{"formula": "Ba8PtAg2In", "sg": "P2/m", "xc": "r²SCAN", "average Bader volume of Ba [Å3]": 46.4, "average Bader volume of Pt [Å3]": 49.9, "average Bader volume of Ag [Å3]": 59.5, "average Bader volume of In [Å3]": 81.2}
{"formula": "La2Pd3ZnP4", "sg": "P-4m2", "xc": "r²SCAN", "average Bader volume of La [Å3]": 20.9, "average Bader volume of Pd [Å3]": 17.6, "average Bader volume of Zn [Å3]": 13.4, "average Bader volume of P [Å3]": 18.5}